Computed values

DFT (r2SCAN) gives Ag$_{4}$AuZn$_{10}$ (space group C2/m, no. 12) a distance between the nearest silver and zinc atoms of 2.63 Å and a distance between the nearest gold and zinc atoms of 2.63 Å.

DFT (r2SCAN) gives C$_{2}$PbTi$_{3}$ (space group P6$_{3}$/mmc, no. 194) a distance between the nearest titanium and carbon atoms of 2.09 Å and a distance between the nearest titanium and lead atoms of 3.04 Å.

DFT (r2SCAN) gives O$_{8}$SrTc$_{2}$ (space group R$\bar{3}$, no. 148) a distance between the nearest technetium and oxygen atoms of 1.71 Å and a distance between the nearest strontium and oxygen atoms of 2.53 Å.

DFT (r2SCAN) gives GaTiZn (space group P$\bar{6}$m2, no. 187) a distance between the nearest zinc and gallium atoms of 2.42 Å and a distance between the nearest titanium and zinc atoms of 2.84 Å.

r2SCAN+rVV10 gives Ra2Cu2NpSe5 (space group C2/m) a distance between the nearest copper and selenium atoms of 2.43 Å, a distance between the nearest neptunium and selenium atoms of 2.80 Å and a distance between the nearest radium and selenium atoms of 3.25 Å.

r2SCAN+rVV10 predicts that CsCuZrSe3 (space group Cmcm) has a distance between the nearest copper and selenium atoms of 2.40 Å, a distance between the nearest zirconium and selenium atoms of 2.71 Å and a distance between the nearest cesium and selenium atoms of 3.54 Å.

DFT (r2SCAN) gives Ba3Ir2Zn (space group P21/c) a distance between the nearest iridium and zinc atoms of 2.47 Å and a distance between the nearest barium and iridium atoms of 2.98 Å.

r2SCAN+U+rVV10 predicts that TlSnVBr6 (space group P312) has a distance between the nearest vanadium and bromine atoms of 2.61 Å, a distance between the nearest tin and bromine atoms of 2.81 Å and a distance between the nearest thallium and bromine atoms of 3.24 Å.

r2SCAN+rVV10 predicts that BTa$_{4}$Te$_{8}$ (space group Pbam, no. 55) has a distance between the nearest tantalum and boron atoms of 2.21 Å, a distance between the nearest tantalum and tellurium atoms of 2.74 Å and a Te–Te nearest-neighbor distance of 2.79 Å.

DFT (r2SCAN) gives Ga$_{2}$N$_{2}$TaTi$_{3}$ (space group P3m1, no. 156) a distance between the nearest titanium and nitrogen atoms of 2.06 Å, a distance between the nearest tantalum and nitrogen atoms of 2.18 Å and a distance between the nearest titanium and gallium atoms of 2.76 Å.

r2SCAN+rVV10 predicts that La6GeAs5 (space group C2/m) has a distance between the nearest lanthanum and arsenic atoms of 3.07 Å and a distance between the nearest lanthanum and germanium atoms of 3.11 Å.

r2SCAN+rVV10 gives KOH·4H$_{2}$O (space group P2$_{1}$/c, no. 14) a distance between the nearest oxygen and hydrogen atoms of 0.97 Å and a distance between the nearest potassium and oxygen atoms of 2.73 Å.

DFT (r2SCAN) predicts that AuCu3-type Ga$_{3}$Ho has a distance between the nearest holmium and gallium atoms of 2.98 Å.

r2SCAN+U predicts that CrFeO$_{6}$Te (space group P4$_{2}$nm, no. 102) has a distance between the nearest tellurium and oxygen atoms of 1.92 Å, a distance between the nearest chromium and oxygen atoms of 1.98 Å and a distance between the nearest iron and oxygen atoms of 1.99 Å.

r2SCAN+rVV10 predicts that CuZn2AlTe4 (space group I-42m) has a distance between the nearest copper and tellurium atoms of 2.57 Å, a distance between the nearest aluminum and tellurium atoms of 2.63 Å and a distance between the nearest zinc and tellurium atoms of 2.63 Å.

DFT (r2SCAN) predicts that N$_{4}$NpPuSr$_{2}$ (space group P2/m, no. 10) has a distance between the nearest neptunium and nitrogen atoms of 2.39 Å, a distance between the nearest plutonium and nitrogen atoms of 2.40 Å and a distance between the nearest strontium and nitrogen atoms of 2.71 Å.

r2SCAN+rVV10 gives C6H4AgN3O3 (space group P-1, no. 2) a distance between the nearest nitrogen and hydrogen atoms of 1.01 Å, a distance between the nearest carbon and hydrogen atoms of 1.08 Å, a distance between the nearest carbon and oxygen atoms of 1.24 Å, a distance between the nearest carbon and nitrogen atoms of 1.33 Å and a distance between the nearest silver and oxygen atoms of 2.22 Å.

r2SCAN+rVV10 predicts that Na3Sc3TiTe8 (space group R-3m) has a distance between the nearest titanium and tellurium atoms of 2.84 Å, a distance between the nearest scandium and tellurium atoms of 2.92 Å and a distance between the nearest sodium and tellurium atoms of 3.15 Å.

DFT (r2SCAN) predicts that EuIr2Ga8 (space group Pbam) has a distance between the nearest iridium and gallium atoms of 2.37 Å, a Ga–Ga nearest-neighbor distance of 2.59 Å and a distance between the nearest europium and gallium atoms of 3.11 Å.

r2SCAN+rVV10 predicts that C14H12ClIN2O4 (space group P-1) has a distance between the nearest carbon and hydrogen atoms of 1.08 Å, a distance between the nearest carbon and oxygen atoms of 1.21 Å, a distance between the nearest carbon and nitrogen atoms of 1.33 Å, a N–N nearest-neighbor distance of 1.34 Å, a C–C nearest-neighbor distance of 1.39 Å and a distance between the nearest carbon and chlorine atoms of 1.73 Å.

DFT (r2SCAN) gives Ti2IrN (space group R-3m) a distance between the nearest titanium and nitrogen atoms of 2.07 Å and a distance between the nearest titanium and iridium atoms of 2.72 Å.

r2SCAN+rVV10 gives As$_{5}$BiLa$_{6}$ (space group C2/m, no. 12) a distance between the nearest lanthanum and arsenic atoms of 3.03 Å and a distance between the nearest lanthanum and bismuth atoms of 3.22 Å.

DFT (r2SCAN) predicts that Co$_{2}$TeY$_{2}$ (space group P6$_{3}$/mmc, no. 194) has a Co–Co nearest-neighbor distance of 2.31 Å, a distance between the nearest yttrium and cobalt atoms of 2.93 Å and a distance between the nearest yttrium and tellurium atoms of 3.16 Å.

DFT (r2SCAN) gives potassium zirconate (space group Pnma, no. 62) a distance between the nearest zirconium and oxygen atoms of 1.91 Å and a distance between the nearest potassium and oxygen atoms of 2.66 Å.

DFT (r2SCAN) predicts that Ca$_{5}$(HAsO$_{4}$)$_{2}$(AsO$_{4}$)$_{2}$·4H$_{2}$O (space group C2/c, no. 15) has a distance between the nearest hydrogen and oxygen atoms of 0.97 Å, a distance between the nearest arsenic and oxygen atoms of 1.67 Å and a distance between the nearest calcium and oxygen atoms of 2.30 Å.

r2SCAN+rVV10 predicts that Ag$_{2}$AuRbS$_{2}$ (space group C2/m, no. 12) has a distance between the nearest gold and sulfur atoms of 2.33 Å, a distance between the nearest silver and sulfur atoms of 2.40 Å and a distance between the nearest rubidium and sulfur atoms of 3.50 Å.

DFT (r2SCAN) gives EuIn$_{4}$ (space group C2/m, no. 12) an In–In nearest-neighbor distance of 2.87 Å and a distance between the nearest europium and indium atoms of 3.39 Å.

DFT (r2SCAN) predicts that Bi$_{2}$Pd$_{8}$Se (space group C2/m, no. 12) has a distance between the nearest palladium and selenium atoms of 2.47 Å and a distance between the nearest palladium and bismuth atoms of 2.70 Å.

DFT (r2SCAN) gives LiPd$_{6}$Si$_{4}$ (space group P$\bar{6}$m2, no. 187) a distance between the nearest palladium and silicon atoms of 2.39 Å and a distance between the nearest lithium and silicon atoms of 2.92 Å.

DFT (r2SCAN) predicts that CaCuLa (space group Cmcm, no. 63) has a Cu–Cu nearest-neighbor distance of 2.68 Å, a distance between the nearest lanthanum and copper atoms of 3.02 Å and a distance between the nearest calcium and copper atoms of 3.38 Å.

r2SCAN+rVV10 predicts that Cl$_{8}$PaPbTl$_{2}$ (space group Pmmm, no. 47) has a distance between the nearest protactinium and chlorine atoms of 2.73 Å, a distance between the nearest lead and chlorine atoms of 2.98 Å and a distance between the nearest thallium and chlorine atoms of 3.10 Å.

DFT (r2SCAN) gives F$_{6}$RuY (space group R$\bar{3}$, no. 148) a distance between the nearest ruthenium and fluorine atoms of 2.00 Å and a distance between the nearest yttrium and fluorine atoms of 2.18 Å.